{"formula": "Mg₂Cu₄Al₃", "sg": "No. 64", "xc": "r2SCAN meta-GGA", "zz component of the Mg electric-field-gradient tensor in its principal axis system [×10²¹ V/m²]": 1.07, "electric field gradient asymmetry η at the magnesium nucleus": 0.63, "Mg quadrupolar coupling constant CQ (absolute value) [MHz]": 5.15, "highest nuclear quadrupole resonance frequency of magnesium [MHz]": 1.45}
{"formula": "CsBaNbO₄", "sg": "No. 11", "xc": "r²SCAN+rVV10", "zz component of the Cs electric-field-gradient tensor in its principal axis system [×10²¹ V/m²]": -3.45, "electric field gradient asymmetry η at the cesium nucleus": 0.57, "Cs quadrupolar coupling constant CQ (absolute value) [MHz]": 0.286, "highest nuclear quadrupole resonance frequency of cesium [MHz]": 0.059, "zz component of the Ba electric-field-gradient tensor in its principal axis system [×10²¹ V/m²]": 6.66, "electric field gradient asymmetry η at the barium nucleus": 0.44}
{"formula": "Cs2Ag2PdBr6", "sg": "C2/m", "xc": "r²SCAN+rVV10", "zz component of the Cs electric-field-gradient tensor in its principal axis system [×10²¹ V/m²]": -4.02, "electric field gradient asymmetry η at the cesium nucleus": 0.98, "Cs quadrupolar coupling constant CQ (absolute value) [MHz]": 0.334, "highest nuclear quadrupole resonance frequency of cesium [MHz]": 0.064, "zz component of the Ag electric-field-gradient tensor in its principal axis system [×10²¹ V/m²]": 13.3, "electric field gradient asymmetry η at the silver nucleus": 0.60}
{"formula": "AgBiCuO₄", "sg": "No. 74", "xc": "r²SCAN+U", "zz component of the Ag electric-field-gradient tensor in its principal axis system [×10²¹ V/m²]": 5.13, "electric field gradient asymmetry η at the silver nucleus": 0.11, "zz component of the Bi electric-field-gradient tensor in its principal axis system [×10²¹ V/m²]": -20.6, "electric field gradient asymmetry η at the bismuth nucleus": 0.93, "Bi quadrupolar coupling constant CQ (absolute value) [MHz]": 210, "highest nuclear quadrupole resonance frequency of bismuth [MHz]": 32.4}
{"formula": "HfNi₄Zn", "sg": "No. 216", "xc": "r2SCAN meta-GGA", "zz component of the Hf electric-field-gradient tensor in its principal axis system [×10²¹ V/m²]": 0.00, "zz component of the Ni electric-field-gradient tensor in its principal axis system [×10²¹ V/m²]": -4.36, "electric field gradient asymmetry η at the nickel nucleus": 0.00, "Ni quadrupolar coupling constant CQ (absolute value) [MHz]": 17.1, "highest nuclear quadrupole resonance frequency of nickel [MHz]": 8.54, "zz component of the Zn electric-field-gradient tensor in its principal axis system [×10²¹ V/m²]": 0.00}
{"formula": "VIr₅Ga₄", "sg": "No. 123", "xc": "r2SCAN meta-GGA", "zz component of the V electric-field-gradient tensor in its principal axis system [×10²¹ V/m²]": 0.69, "electric field gradient asymmetry η at the vanadium nucleus": 0.19, "V quadrupolar coupling constant CQ (absolute value) [MHz]": 0.867, "highest nuclear quadrupole resonance frequency of vanadium [MHz]": 0.185}
{"formula": "Sr₃Al₄Ge₂", "sg": "No. 189", "xc": "r2SCAN meta-GGA", "zz component of the Sr electric-field-gradient tensor in its principal axis system [×10²¹ V/m²]": 3.80, "electric field gradient asymmetry η at the strontium nucleus": 0.34, "Sr quadrupolar coupling constant CQ (absolute value) [MHz]": 28.0, "highest nuclear quadrupole resonance frequency of strontium [MHz]": 4.63, "zz component of the Ge electric-field-gradient tensor in its principal axis system [×10²¹ V/m²]": -16.2, "electric field gradient asymmetry η at the germanium nucleus": 0.00}
{"formula": "Sr₂Ir₃AuGa₄", "sg": "No. 115", "xc": "r2SCAN meta-GGA", "zz component of the Sr electric-field-gradient tensor in its principal axis system [×10²¹ V/m²]": 2.35, "electric field gradient asymmetry η at the strontium nucleus": 0.69, "Sr quadrupolar coupling constant CQ (absolute value) [MHz]": 17.4, "highest nuclear quadrupole resonance frequency of strontium [MHz]": 2.78}
{"formula": "C₁₄H₁₉BO₄", "sg": "No. 4", "xc": "r²SCAN+rVV10", "zz component of the B electric-field-gradient tensor in its principal axis system [×10²¹ V/m²]": 2.94, "electric field gradient asymmetry η at the boron nucleus": 0.49, "B quadrupolar coupling constant CQ (absolute value) [MHz]": 2.89, "highest nuclear quadrupole resonance frequency of boron [MHz]": 1.50}
{"formula": "Pa(BH₄)₃", "sg": "No. 226", "xc": "r2SCAN meta-GGA", "zz component of the B electric-field-gradient tensor in its principal axis system [×10²¹ V/m²]": -0.28, "electric field gradient asymmetry η at the boron nucleus": 0.28, "B quadrupolar coupling constant CQ (absolute value) [MHz]": 0.274, "highest nuclear quadrupole resonance frequency of boron [MHz]": 0.139, "zz component of the H electric-field-gradient tensor in its principal axis system [×10²¹ V/m²]": 1.71, "electric field gradient asymmetry η at the hydrogen nucleus": 0.22}
{"formula": "Mg₆Rh₂Pd", "sg": "No. 164", "xc": "r2SCAN meta-GGA", "zz component of the Rh electric-field-gradient tensor in its principal axis system [×10²¹ V/m²]": -1.20, "electric field gradient asymmetry η at the rhodium nucleus": 0.00, "zz component of the Pd electric-field-gradient tensor in its principal axis system [×10²¹ V/m²]": 1.24, "electric field gradient asymmetry η at the palladium nucleus": 0.00, "Pd quadrupolar coupling constant CQ (absolute value) [MHz]": 19.8, "highest nuclear quadrupole resonance frequency of palladium [MHz]": 5.94}
{"formula": "Ba₂AgAu₆Bi", "sg": "No. 12", "xc": "r2SCAN meta-GGA", "zz component of the Ba electric-field-gradient tensor in its principal axis system [×10²¹ V/m²]": -1.30, "Ba quadrupolar coupling constant CQ (absolute value) [MHz]": 7.44, "highest nuclear quadrupole resonance frequency of barium [MHz]": 3.73, "zz component of the Ag electric-field-gradient tensor in its principal axis system [×10²¹ V/m²]": -13.5, "electric field gradient asymmetry η at the silver nucleus": 0.26}
{"formula": "Ba2PdPtZn6", "sg": "Fm-3m", "xc": "r2SCAN meta-GGA", "zz component of the Ba electric-field-gradient tensor in its principal axis system [×10²¹ V/m²]": 0.00, "zz component of the Pd electric-field-gradient tensor in its principal axis system [×10²¹ V/m²]": 0.00, "zz component of the Pt electric-field-gradient tensor in its principal axis system [×10²¹ V/m²]": 0.00, "zz component of the Zn electric-field-gradient tensor in its principal axis system [×10²¹ V/m²]": -14.0, "electric field gradient asymmetry η at the zinc nucleus": 0.00, "Zn quadrupolar coupling constant CQ (absolute value) [MHz]": 41.3}
{"formula": "Fe₃Rh₂Ir₆", "sg": "No. 2", "xc": "r2SCAN meta-GGA", "zz component of the Rh electric-field-gradient tensor in its principal axis system [×10²¹ V/m²]": 1.33}
{"formula": "EuPd₂Al₃", "sg": "No. 191", "xc": "r2SCAN meta-GGA", "zz component of the Pd electric-field-gradient tensor in its principal axis system [×10²¹ V/m²]": 5.93, "electric field gradient asymmetry η at the palladium nucleus": 0.70, "Pd quadrupolar coupling constant CQ (absolute value) [MHz]": 94.6, "highest nuclear quadrupole resonance frequency of palladium [MHz]": 26.3}
{"formula": "MnBr2", "sg": "P-3m1", "xc": "r²SCAN+U+rVV10", "zz component of the Mn electric-field-gradient tensor in its principal axis system [×10²¹ V/m²]": 0.31, "electric field gradient asymmetry η at the manganese nucleus": 0.00, "Mn quadrupolar coupling constant CQ (absolute value) [MHz]": 2.49, "highest nuclear quadrupole resonance frequency of manganese [MHz]": 0.746, "zz component of the Br electric-field-gradient tensor in its principal axis system [×10²¹ V/m²]": -3.24, "electric field gradient asymmetry η at the bromine nucleus": 0.00}
{"formula": "TiVMnCo", "sg": "No. 99", "xc": "r2SCAN meta-GGA", "zz component of the Ti electric-field-gradient tensor in its principal axis system [×10²¹ V/m²]": 0.45, "electric field gradient asymmetry η at the titanium nucleus": 0.00, "Ti quadrupolar coupling constant CQ (absolute value) [MHz]": 2.66, "highest nuclear quadrupole resonance frequency of titanium [MHz]": 0.570, "zz component of the V electric-field-gradient tensor in its principal axis system [×10²¹ V/m²]": 0.95, "electric field gradient asymmetry η at the vanadium nucleus": 0.00}
{"formula": "Ba₃SrFe₂O₉", "sg": "No. 164", "xc": "r²SCAN+U", "zz component of the Sr electric-field-gradient tensor in its principal axis system [×10²¹ V/m²]": -3.66, "electric field gradient asymmetry η at the strontium nucleus": 0.00, "Sr quadrupolar coupling constant CQ (absolute value) [MHz]": 27.0, "highest nuclear quadrupole resonance frequency of strontium [MHz]": 4.49, "zz component of the Fe electric-field-gradient tensor in its principal axis system [×10²¹ V/m²]": 0.193, "electric field gradient asymmetry η at the iron nucleus": 0.00}
{"formula": "Sc₂MnIr₅B₂", "sg": "No. 127", "xc": "r2SCAN meta-GGA", "zz component of the Sc electric-field-gradient tensor in its principal axis system [×10²¹ V/m²]": -0.91, "electric field gradient asymmetry η at the scandium nucleus": 0.23, "Sc quadrupolar coupling constant CQ (absolute value) [MHz]": 4.82, "highest nuclear quadrupole resonance frequency of scandium [MHz]": 1.03, "zz component of the Mn electric-field-gradient tensor in its principal axis system [×10²¹ V/m²]": 0.53, "electric field gradient asymmetry η at the manganese nucleus": 0.00}
{"formula": "Mg₆GaO₈", "sg": "No. 225", "xc": "r2SCAN meta-GGA", "zz component of the Mg electric-field-gradient tensor in its principal axis system [×10²¹ V/m²]": 0.45, "electric field gradient asymmetry η at the magnesium nucleus": 0.22, "Mg quadrupolar coupling constant CQ (absolute value) [MHz]": 2.14, "highest nuclear quadrupole resonance frequency of magnesium [MHz]": 0.637, "zz component of the Ga electric-field-gradient tensor in its principal axis system [×10²¹ V/m²]": 0.00}
{"formula": "ZnC", "sg": "No. 194", "xc": "r²SCAN+rVV10", "zz component of the Zn electric-field-gradient tensor in its principal axis system [×10²¹ V/m²]": 10.4, "electric field gradient asymmetry η at the zinc nucleus": 0.00, "Zn quadrupolar coupling constant CQ (absolute value) [MHz]": 30.7, "highest nuclear quadrupole resonance frequency of zinc [MHz]": 9.21}
{"formula": "Na₄Pd₃RhO₈", "sg": "No. 12", "xc": "r2SCAN meta-GGA", "zz component of the Rh electric-field-gradient tensor in its principal axis system [×10²¹ V/m²]": -17.3, "electric field gradient asymmetry η at the rhodium nucleus": 0.23}
{"formula": "Nb₄AuC₂O", "sg": "No. 187", "xc": "r2SCAN meta-GGA", "zz component of the C electric-field-gradient tensor in its principal axis system [×10²¹ V/m²]": 0.25, "electric field gradient asymmetry η at the carbon nucleus": 0.00, "zz component of the O electric-field-gradient tensor in its principal axis system [×10²¹ V/m²]": 1.21, "electric field gradient asymmetry η at the oxygen nucleus": 0.00, "O quadrupolar coupling constant CQ (absolute value) [MHz]": 0.750, "highest nuclear quadrupole resonance frequency of oxygen [MHz]": 0.225}
{"formula": "Pd₈In₂As", "sg": "No. 71", "xc": "r2SCAN meta-GGA", "zz component of the In electric-field-gradient tensor in its principal axis system [×10²¹ V/m²]": -5.19, "electric field gradient asymmetry η at the indium nucleus": 0.15, "In quadrupolar coupling constant CQ (absolute value) [MHz]": 97.0, "highest nuclear quadrupole resonance frequency of indium [MHz]": 16.1, "zz component of the As electric-field-gradient tensor in its principal axis system [×10²¹ V/m²]": 11.6, "electric field gradient asymmetry η at the arsenic nucleus": 0.52}